DFT results

r2SCAN+rVV10 gives Al$_{0.65}$Ca$_{0.19}$Si$_{0.16}$O$_{0.774}$N$_{0.474}$ glass (remark: a learned potential made the glass) a vibrational entropy at 300 K of 1.67 k_B per atom and a zero-point vibrational energy (ZPVE) of 89.8 meV/atom. r2SCAN+rVV10 predicts that Si0.71Na0.19Al0.1Ox glass (remark: a learned potential made the glass; the cells have voids) has a vibrational entropy at 300 K of 1.89 k_B per atom and a zero-point vibrational energy (ZPVE) of 97.1 meV/atom. r2SCAN+rVV10 predicts that a-SiZrCaOxNy (Si:Zr:Ca = 73:20:7, O:N = 58:42) (remark: a learned potential made the glass) has a vibrational entropy at 300 K of 1.68 k_B per atom and a zero-point vibrational energy (ZPVE) of 97.1 meV/atom. r2SCAN+rVV10 predicts that Si$_{0.5}$B$_{0.22}$Mg$_{0.18}$Al$_{0.1}$O$_{1.207}$N$_{0.302}$ glass (remark: a learned potential made the glass) has a vibrational entropy at 300 K of 1.60 k_B per atom and a zero-point vibrational energy (ZPVE) of 105 meV/atom. r2SCAN+rVV10 predicts that (SiO$_2$)$_{0.942}$(Al$_2$O$_3$)$_{0.058}$ glass (remark: a learned potential made the glass) has a vibrational entropy at 300 K of 1.67 k_B per atom and a zero-point vibrational energy (ZPVE) of 104 meV/atom. r2SCAN+rVV10 gives (GeO$_2$)$_{0.78}$(PbO)$_{0.22}$ glass (remark: a learned potential made the glass) a vibrational entropy at 300 K of 2.65 k_B per atom and a zero-point vibrational energy (ZPVE) of 72.4 meV/atom. r2SCAN+rVV10 gives Si$_{0.92}$B$_{0.08}$O$_{0.603}$N$_{0.905}$ glass (remark: a learned potential made the glass) a vibrational entropy at 300 K of 1.32 k_B per atom and a zero-point vibrational energy (ZPVE) of 111 meV/atom. r2SCAN+rVV10 predicts that Sb$_{12}$Te$_{88}$ glass (at.%) (remark: a learned potential made the glass) has a vibrational entropy at 300 K of 6.23 k_B per atom and a zero-point vibrational energy (ZPVE) of 15.9 meV/atom. r2SCAN+rVV10 gives Hf$_{0.7}$Al$_{0.3}$O$_{1.084}$N$_{0.51}$ glass (remark: a learned potential made the glass) a vibrational entropy at 300 K of 2.24 k_B per atom and a zero-point vibrational energy (ZPVE) of 74.0 meV/atom. r2SCAN+rVV10 gives amorphous Si77N18B5 at 2.387 g/cm³ (remark: a learned potential made the glass) a vibrational entropy at 300 K of 2.06 k_B per atom and a zero-point vibrational energy (ZPVE) of 75.4 meV/atom. r2SCAN+rVV10 predicts that Ge$_{49}$Te$_{28}$Se$_{23}$ glass (at.%) (remark: a learned potential made the glass) has a vibrational entropy at 300 K of 5.18 k_B per atom and a zero-point vibrational energy (ZPVE) of 23.3 meV/atom. r2SCAN+rVV10 gives amorphous Sn53Zn22Si15In10 oxide (remark: a learned potential made the glass) a vibrational entropy at 300 K of 2.36 k_B per atom and a zero-point vibrational energy (ZPVE) of 71.9 meV/atom. r2SCAN+rVV10 gives Sn$_5$Ge$_{50}$Sb$_{15}$Te$_{30}$ glass (at.%) (remark: a learned potential made the glass) a vibrational entropy at 300 K of 5.18 k_B per atom and a zero-point vibrational energy (ZPVE) of 23.4 meV/atom. r2SCAN+rVV10 gives Ga$_{14}$Ge$_{27}$Si$_{13}$Te$_{46}$ glass (at.%) (remark: a learned potential made the glass) a vibrational entropy at 300 K of 4.86 k_B per atom and a zero-point vibrational energy (ZPVE) of 27.6 meV/atom. r2SCAN+rVV10 predicts that (SiO$_2$)$_{0.675}$(La$_2$O$_3$)$_{0.25}$(TiO$_2$)$_{0.075}$ glass (remark: a learned potential made the glass) has a vibrational entropy at 300 K of 2.24 k_B per atom and a zero-point vibrational energy (ZPVE) of 82.9 meV/atom. r2SCAN+rVV10 gives amorphous As28Ge28Te23Se21 (remark: a learned potential made the glass) a vibrational entropy at 300 K of 4.98 k_B per atom and a zero-point vibrational energy (ZPVE) of 25.7 meV/atom. r2SCAN+rVV10 predicts that (GeO$_2$)$_{0.524}$(Nb$_2$O$_5$)$_{0.19}$(SiO$_2$)$_{0.286}$ glass (remark: a learned potential made the glass; the cells have voids) has a vibrational entropy at 300 K of 2.19 k_B per atom and a zero-point vibrational energy (ZPVE) of 82.8 meV/atom. r2SCAN+rVV10 gives C$_{42}$B$_{33}$H$_{25}$ glass (density 2.004 g/cm³) (remark: a learned potential made the glass) a vibrational entropy at 300 K of 0.724 k_B per atom and a zero-point vibrational energy (ZPVE) of 180 meV/atom. r2SCAN+rVV10 predicts that Ge$_{27}$Se$_{50}$S$_{23}$ glass (at.%) (remark: a learned potential made the glass) has a vibrational entropy at 300 K of 4.47 k_B per atom and a zero-point vibrational energy (ZPVE) of 33.1 meV/atom. r2SCAN+rVV10 gives In$_9$Ge$_{38}$Se$_{53}$ glass (at.%) (remark: a learned potential made the glass) a vibrational entropy at 300 K of 4.93 k_B per atom and a zero-point vibrational energy (ZPVE) of 25.2 meV/atom. r2SCAN+rVV10 gives amorphous Si67La33 oxynitride with 55% N (remark: a learned potential made the glass) a vibrational entropy at 300 K of 1.94 k_B per atom and a zero-point vibrational energy (ZPVE) of 90.7 meV/atom. r²SCAN predicts that Cu$_{74}$Y$_{26}$ glass (at.%) (remark: a learned potential made the glass) has a vibrational entropy at 300 K of 4.61 k_B per atom and a zero-point vibrational energy (ZPVE) of 25.7 meV/atom. r2SCAN+rVV10 predicts that (Al$_2$O$_3$)$_{0.55}$(TiO$_2$)$_{0.45}$ glass (remark: a learned potential made the glass) has a vibrational entropy at 300 K of 1.68 k_B per atom and a zero-point vibrational energy (ZPVE) of 86.5 meV/atom. r2SCAN+rVV10 predicts that In$_2$O$_3$–Ga$_2$O$_3$ glass (79 mol% In$_2$O$_3$, 21 mol% Ga$_2$O$_3$) (remark: a learned potential made the glass) has a vibrational entropy at 300 K of 2.63 k_B per atom and a zero-point vibrational energy (ZPVE) of 62.0 meV/atom. r2SCAN+rVV10 gives amorphous Si62Na20Li18 oxide (remark: a learned potential made the glass) a vibrational entropy at 300 K of 1.95 k_B per atom and a zero-point vibrational energy (ZPVE) of 93.4 meV/atom. r2SCAN+rVV10 predicts that amorphous Sb27Sn8Se65 (remark: a learned potential made the glass) has a vibrational entropy at 300 K of 5.35 k_B per atom and a zero-point vibrational energy (ZPVE) of 22.3 meV/atom. r2SCAN+rVV10 predicts that an amorphous solid of 32.9% BaO, 13.3% Bi2O3, 53.8% SiO2 by moles (remark: a learned potential made the glass) has a vibrational entropy at 300 K of 2.67 k_B per atom and a zero-point vibrational energy (ZPVE) of 76.2 meV/atom. r2SCAN+rVV10 predicts that Ge$_{40}$Sb$_{23}$Te$_{37}$ glass (at.%) (remark: a learned potential made the glass) has a vibrational entropy at 300 K of 5.40 k_B per atom and a zero-point vibrational energy (ZPVE) of 21.7 meV/atom. r2SCAN+rVV10 gives Ge$_{36}$Te$_{35}$Se$_{29}$ glass (at.%) (remark: a learned potential made the glass) a vibrational entropy at 300 K of 5.22 k_B per atom and a zero-point vibrational energy (ZPVE) of 24.1 meV/atom. r2SCAN+rVV10 gives amorphous Si75Ca25 oxide (remark: a learned potential made the glass) a vibrational entropy at 300 K of 1.86 k_B per atom and a zero-point vibrational energy (ZPVE) of 95.6 meV/atom. r2SCAN+rVV10 predicts that amorphous Si84Mg16 oxynitride with 69% N (remark: a learned potential made the glass) has a vibrational entropy at 300 K of 1.38 k_B per atom and a zero-point vibrational energy (ZPVE) of 105 meV/atom. r²SCAN predicts that Fe$_{74}$Nb$_{11}$B$_{15}$ glass (at.%) (remark: a learned potential made the glass) has a vibrational entropy at 300 K of 3.21 k_B per atom and a zero-point vibrational energy (ZPVE) of 44.8 meV/atom.